Simulation summary

W4Se7Te (P3m1)
functional: SevenNet-0+D3(BJ) (machine-learned potential)
volume of the conventional unit cell: 249.0 Å³
number of atoms in the cell: 12
volume per atom: 20.75 Å³

Ni8LaSrB2 (P6/mmm, no. 191)
functional: PBEsol
volume of the conventional unit cell: 150.6 Å³
number of atoms in the cell: 12

Zn2PtSrSi (I4mm, no. 107)
functional: PET-OMAD-S (machine-learned potential)
volume of the conventional unit cell (10 atoms): 188.8 Å³
volume per atom: 18.88 Å³

CuCr2Ti2Te8 (Imm2, no. 44)
functional: SevenNet-l3i5 (machine-learned potential)
volume of the conventional unit cell (Z = 2): 694.5 Å³
volume per atom: 26.71 Å³

TiMgO3 (Cmcm, no. 63)
functional: SevenNet-0 (machine-learned potential)
volume of the conventional unit cell (20 atoms): 197.6 Å³

Rb4CaU3O12 (Im-3m)
functional: r2SCAN
volume of the conventional unit cell (Z = 2): 653.6 Å³

PdBaO3 (C2/m, no. 12)
functional: MACE-MPA-0 (machine-learned potential)
volume of the conventional unit cell: 312.9 Å³
number of atoms in the cell: 20

Ga2In2SeTe3 (Fmm2, no. 42)
functional: r2SCAN
volume of the conventional unit cell: 965.8 Å³
number of formula units Z: 4

Li4CTe6O (P-62m, no. 189)
functional: SevenNet-0 (machine-learned potential)
volume of the conventional unit cell: 287.3 Å³
number of formula units Z: 1

CoW4 (I4/m, no. 87)
functional: EAM (force field)
volume of the conventional unit cell: 153.5 Å³
number of formula units Z: 2

W3Ta2Nb (Cmm2, no. 35)
functional: r2SCAN+SOC
volume of the conventional unit cell (12 atoms): 202.3 Å³
volume per atom: 16.86 Å³

SrHfF6 (R-3m)
functional: rev-vdW-DF2
volume of the conventional unit cell (hexagonal axes, 24 atoms): 341.6 Å³
volume per atom: 14.23 Å³

Zn3Ba2 (C2/m, no. 12)
functional: r2SCAN
volume of the conventional unit cell: 297.9 Å³
number of formula units Z: 2

Hg2CdSTe2 (Cmc21, no. 36)
functional: Stillinger-Weber (force field)
volume of the conventional unit cell: 732.7 Å³
number of formula units Z: 4
volume per atom: 30.53 Å³

AlNdCaO4 (Pnma, no. 62)
functional: r2SCAN
volume of the conventional unit cell (Z = 4): 409.4 Å³

Nb2Ta2Cu2O11 (C2/c, no. 15)
functional: r2SCAN+U
volume of the conventional unit cell: 837.1 Å³
number of atoms in the cell: 68
volume per atom: 12.31 Å³

C8H5ClN4 (P-1, no. 2)
functional: HSE06+D3(BJ)
volume of the conventional unit cell (36 atoms): 407.1 Å³

MnCaO2 (C2/c, no. 15)
functional: r2SCAN+U
volume of the conventional unit cell: 394.2 Å³
number of formula units Z: 8
volume per atom: 12.32 Å³

MoW2VSi8 (Pmmm, no. 47)
functional: PET-OMat-S (machine-learned potential)
volume of the conventional unit cell: 161.4 Å³
number of formula units Z: 1
volume per atom: 13.45 Å³

HfCs2At6 (Fm-3m, no. 225)
functional: r2SCAN+rVV10
volume of the conventional unit cell: 1671 Å³
number of formula units Z: 4

B2 NiAl (Pm-3m)
functional: MEAM (force field)
volume of the conventional unit cell (Z = 1): 23.81 Å³
volume per atom: 11.91 Å³

In2Zn2NiPdZr2 (P-4m2, no. 115)
functional: PBEsol
volume of the conventional unit cell (8 atoms): 133.9 Å³

PtPS (P213, no. 198)
functional: PBEsol
volume of the conventional unit cell: 194.4 Å³
number of atoms in the cell: 12
volume per atom: 16.20 Å³

NbHfN2 (P-3m1, no. 164)
functional: r2SCAN
volume of the conventional unit cell (8 atoms): 88.95 Å³

InAu3Ba (I4mm, no. 107)
functional: r2SCAN+SOC
volume of the conventional unit cell (Z = 2): 254.1 Å³
volume per atom: 25.41 Å³

orthorhombic OsB2
functional: r2SCAN
volume of the conventional unit cell: 55.19 Å³
number of formula units Z: 2

Li2Ba2AsBi (Amm2, no. 38)
functional: r2SCAN
volume of the conventional unit cell: 1460 Å³
number of formula units Z: 8

Bi3IrRh2Zr3 (Imm2, no. 44)
functional: r2SCAN+rVV10
volume of the conventional unit cell (18 atoms): 392.8 Å³

Pt5SSe8Te (P3m1, no. 156)
functional: rev-vdW-DF2
volume of the conventional unit cell (15 atoms): 309.7 Å³

In7NAs6 (R3)
functional: GFN1-xTB (tight binding)
volume of the conventional unit cell (hexagonal axes, 42 atoms): 1081 Å³

Ta5VN6 (P-6)
functional: PBEsol
volume of the conventional unit cell (Z = 1): 130.5 Å³
volume per atom: 10.88 Å³

Sr2CuP2O8 (C2/m, no. 12)
functional: r2SCAN
volume of the conventional unit cell: 369.5 Å³
number of atoms in the cell: 26
volume per atom: 14.21 Å³